Computed values

[DFT-r2SCAN] BiSb3SeTe5, ultrathin sheet, in-plane uniaxial ε = +1%, ⊥ shortest lattice translation: transverse in-plane strain ε_trans = -0.229 %